compound, symmetry, system, functional, remark, result
CaB2C2, I4/mcm, "substitutional Be on the B site, at the chemical potential limit most favorable to the defect", r2SCAN with HSE06 band edges, further charges may be stable, formation energy with Fermi level at valence band top (charge -1) 2.20 eV
crystalline Ta3Ni on amorphous ZrO2 with 4.5 O/nm² between them, -, -, r2SCAN, a learned potential made the glass; this method failed its lab check, effective work function 3.848 eV
amorphous Al50Hf50 oxide, -, -, r2SCAN+rVV10, a learned potential made the glass, Cahill-Pohl minimum thermal conductivity at 300 K 1.1 W/(m K); Cahill-Pohl minimum thermal conductivity at high temperature 1.3 W/(m K); longitudinal speed of sound 5.72 km/s; transverse speed of sound 3.04 km/s
Na3Sc2SbS6, C2/m, -, r2SCAN, -, nearest neighbours (Sc–S) 2.61 Å; nearest neighbours (Sb–S) 2.72 Å; nearest neighbours (Na–S) 2.82 Å
Al2Te5, I4/m, holes, r2SCAN + SOC, "The undoped crystal's own electrons and holes change the coefficient by 10 μV/K or more up to 10¹⁸ per cm³ at 900 K, and the second set's often at heavier doping and lower temperature too. Those values hang on the gap, and on giving electrons and holes the same relaxation time. r2SCAN usually makes a gap too narrow. HSE06 gives these bands a gap of 1.58 eV", highest power factor over relaxation time (300 K) 38 ×10¹⁰ W/(m K² s); highest power factor over relaxation time (600 K) 60 ×10¹⁰ W/(m K² s); highest power factor over relaxation time (900 K) 66 ×10¹⁰ W/(m K² s)
non-crystalline tantalum aluminum oxide (Al/(Ta+Al) = 0.17), -, -, r2SCAN+rVV10, a learned potential made the glass, electronic dielectric constant 3.99; static dielectric constant 17.4
HfPbS3Te, P3m1, -, rVV10, -, lowest optical phonon at the zone centre (negative if imaginary) 11.87 cm⁻¹
terbium indium sulfide TbInS2, R-3m, -, PBEsol, -, formation energy -1.4 eV per atom
magnesium mercury oxide MgHgO2, R-3m, substitutional F on the O site, HSE06, -, transition level above valence band (+1/0) 2.05 eV; transition level below conduction band (+1/0) 1.16 eV; transition level above valence band (0/-1) 2.81 eV; transition level below conduction band (0/-1) 0.40 eV
HfNb2Te4Se2, P3m1, -, r2SCAN+rVV10, -, states at Fermi level with spin-orbit coupling 0.27 per eV per atom
Hf4GaSiC2, P-6m2, -, r2SCAN, -, mean Bader charge (Hf) 1.70 e; mean Bader charge (Ga) -1.11 e; mean Bader charge (Si) -1.21 e; mean Bader charge (C) -2.23 e
CrP (chromium monophosphide), Pnma, "neutral Cr-site vacancy, Cr-rich limit", r2SCAN, -, unrelaxed formation energy 2.12 eV; change of net moment 2.7 μB
AlVBO5, P21/c, -, r2SCAN+U, -, formation energy -2.8 eV per atom
cobalt manganese iron nitride CoMn2FeN4, I-4, -, r2SCAN, -, site moments (Co) 2.13 μB; site moments (Fe) 3.12 μB; site moments (N) 0.18 μB
CrIr2Ni9, P4/mmm, -, SevenNet-l3i5 (machine-learned potential), -, shear modulus (Hill average) 89.43 GPa; Young's modulus (Hill average) 237.8 GPa; elastic constant C11 309.6 GPa; elastic constant C12 190.8 GPa; elastic constant C13 197.7 GPa; elastic constant C33 298.9 GPa
intermetallic TiNb5Mn6, Immm, -, r2SCAN, -, elastic constant (C44) 75.8 GPa; elastic constant (C55) 167 GPa; elastic constant (C66) 75.3 GPa
sodium manganese titanium selenide Na2Mn2TiSe6, C2/m, -, r2SCAN, -, nearest neighbours (Mn–Se) 2.51 Å; nearest neighbours (Ti–Se) 2.53 Å; nearest neighbours (Na–Se) 2.93 Å
ZnPtTeO6, P-31c, 600 K, r2SCAN, -, cubic forces at classical thermal displacements percent of harmonic 17; four phonon percent of heat carrying phonons scattering 15; tunnelling percent of conductivity 9
hafnium aluminum germanide Hf4AlGe, I422, -, r2SCAN, -, mean interband ε2 from 800 to 2500 nm 29
intermetallic NiCu2Au8, C2/m, -, r2SCAN, -, resistivity times mean free path along worst axis 12.8 ×10⁻¹⁶ Ω m²
intermetallic Ag2In5, I4/mmm, -, r2SCAN, -, reflectance (450 nm) 89 %; reflectance (550 nm) 89 %; reflectance (633 nm) 89 %; reflectance (650 nm) 89 %
tantalum vanadium oxide TaVO4, C2/m, -, HSE06, -, calculated band gap 3.1 eV
thorium telluride Th7Te12, P-6, -, r2SCAN+rVV10, -, mean Bader basin volume (Th) 24.5 Å³; mean Bader basin volume (Te) 35.0 Å³
juangodoyite Na2Cu(CO3)2, -, 300 K, r2SCAN, -, lattice thermal conductivity within one 100 nm grain (a) 1.0 W/(m K); lattice thermal conductivity within one 100 nm grain (b) 1.7 W/(m K); lattice thermal conductivity within one 100 nm grain (c) 1.4 W/(m K)
intermetallic Ca2Mg3Rh, R-3m, -, r2SCAN, -, site moments (Ca) 0.08 μB; site moments (Rh) 0.56 μB
Ti2Si2O7, C2/m, -, HSE06, -, calculated band gap 3.2 eV
intermetallic Mg6LaSc, P4/mmm, -, r2SCAN, -, volume 24 Å³ per atom
Sc2Zr4Ge3C3, C2/c, -, r2SCAN, -, states at the Fermi level per eV per atom of its element (Sc 3d) 0.32; states at the Fermi level per eV per atom of its element (Zr 4d) 0.45; states at the Fermi level per eV per atom of its element (Ge 4s) 0.009; states at the Fermi level per eV per atom of its element (Ge 4p) 0.11; states at the Fermi level per eV per atom of its element (C 2p) 0.045
V0.25Hf0.75O2, P2_1/c, configurationally random alloy, HSE06, -, calculated band gap 2.9 eV
magnesium hafnium vanadium nitride MgHfV2N4, P-3m1, -, r2SCAN, -, shear modulus 169 GPa; Young's modulus 414 GPa
intermetallic BaPtInSn2, Imm2, (001)-plane biaxial strain: -1.6%, rev-vdW-DF2, -, "density of states within about 0.2 eV of the Fermi level 0.415 states/eV per atom; energy relative to the unstrained cell 3.475 meV/atom; mean in-plane stress, positive in tension -1.268 GPa"
Ti2GeSi3 (130) surface, C222_1, "outermost layer Ti2GeSi3, subsurface Ti2GeSi3", r2SCAN, -, work function 4.1 eV